First-principles data

LaPtPO (space group P4/nmm) | r²SCAN+rVV10 | atomic volume: 17.8 Å³ per atom
Ti7Cr2O17 (space group P-1, No. 2) | HSE06 | computed energy gap: 2.79 eV